DFT results

| crystal | symmetry | method | result |
|---|---|---|---|
| tetragonal ordered Mg<sub>0.5</sub>Cd<sub>0.25</sub>Zn<sub>0.25</sub>S | #121 | r²SCAN | per-atom electron population of the occupied Cd(4d) states 10; Cd 4d-band center vs. VBM (occupied states) -7.24 eV; per-atom electron population of the occupied Zn(3d) states 10; Zn 3d-band center vs. VBM (occupied states) -5.54 eV; per-atom electron population of the occupied S(3p) states 5.4; S 3p-band center vs. VBM (occupied states) -1.73 eV |
| hexagonal Ba(BF<sub>4</sub>)(PF<sub>6</sub>) | #189 | r²SCAN | per-atom electron population of the occupied Ba(5p) states 6.0; Ba 5p-band center vs. VBM (occupied states) -8.35 eV; per-atom electron population of the occupied B(2p) states 0.8; B 2p-band center vs. VBM (occupied states) -4.08 eV; per-atom electron population of the occupied P(3p) states 0.8; P 3p-band center vs. VBM (occupied states) -5.36 eV |
| cubic CoRh<sub>3</sub> | #221 | r²SCAN | per-atom electron population of the occupied Co(3d) states 7.5; occupied Co 3d band centre relative to E<sub>F</sub> -3.11 eV; per-atom electron population of the occupied Rh(4d) states 8.2; occupied Rh 4d band centre relative to E<sub>F</sub> -2.98 eV |
| tetragonal Mn<sub>2</sub>ZnGa | #139 | r²SCAN | per-atom electron population of the occupied Mn(3d) states 5.8; occupied Mn 3d band centre relative to E<sub>F</sub> -2.72 eV; per-atom electron population of the occupied Zn(3d) states 9.9; occupied Zn 3d band centre relative to E<sub>F</sub> -7.68 eV; per-atom electron population of the occupied Ga(4s) states 1.4; occupied Ga 4s band centre relative to E<sub>F</sub> -7.35 eV |
| orthorhombic Sc<sub>6</sub>Ga<sub>5</sub>Al | #71 | r²SCAN | per-atom electron population of the occupied Al(3p) states 2.3; occupied Al 3p band centre relative to E<sub>F</sub> -2.86 eV |
| trigonal CsLiZrCl<sub>6</sub> | #163 | r2SCAN+rVV10 | per-atom electron population of the occupied Cs(5p) states 6.0; Cs 5p-band center vs. VBM (occupied states) -5.74 eV; per-atom electron population of the occupied Zr(4d) states 2.3; per-atom electron population of the occupied Cl(3p) states 5.5; Cl 3p-band center vs. VBM (occupied states) -1.14 eV |
| rhombohedral Ti<sub>2</sub>Sn(PO<sub>4</sub>)<sub>3</sub> | #167 | r2SCAN+U | per-atom electron population of the occupied Ti(3d) states 2.0; Ti 3d-band center vs. VBM (occupied states) -5.20 eV; per-atom electron population of the occupied Sn(5s) states 1.9; Sn 5s-band center vs. VBM (occupied states) -5.46 eV; per-atom electron population of the occupied Sn(5p) states 0.8; Sn 5p-band center vs. VBM (occupied states) -6.28 eV |
| Ag2AuGe | C2/c | r²SCAN | per-atom electron population of the occupied Ge(4p) states 3.0; occupied Ge 4p band centre relative to E<sub>F</sub> -3.67 eV |
| rhombohedral YCmO<sub>4</sub> | #166 | r²SCAN | per-atom electron population of the occupied Y(4d) states 1.1; occupied Y 4d band centre relative to E<sub>F</sub> -3.01 eV; Cm 6d orbital occupancy per atom 1.3; mean energy of the occupied curium 6d states measured from E<sub>F</sub> -3.54 eV; Cm 5f orbital occupancy per atom 6.8; mean energy of the occupied curium 5f states measured from E<sub>F</sub> -2.12 eV |
| orthorhombic BaLaSi | #62 | r²SCAN | per-atom electron population of the occupied Ba(5p) states 5.9; occupied Ba 5p band centre relative to E<sub>F</sub> -14.24 eV; per-atom electron population of the occupied La(5d) states 2.5; occupied La 5d band centre relative to E<sub>F</sub> -1.85 eV; per-atom electron population of the occupied La(4f) states 0.1; occupied La 4f band centre relative to E<sub>F</sub> -1.38 eV |
| tetragonal SrY<sub>2</sub>Mg | #99 | r²SCAN | per-atom electron population of the occupied Y(4d) states 2.2; occupied Y 4d band centre relative to E<sub>F</sub> -0.95 eV |
| tetragonal AuSc<sub>5</sub>Se<sub>4</sub> | #87 | r²SCAN | per-atom electron population of the occupied Au(5d) states 9.5; occupied Au 5d band centre relative to E<sub>F</sub> -5.34 eV; per-atom electron population of the occupied Sc(3d) states 1.9; occupied Sc 3d band centre relative to E<sub>F</sub> -2.76 eV; per-atom electron population of the occupied Se(4p) states 4.8; occupied Se 4p band centre relative to E<sub>F</sub> -4.86 eV |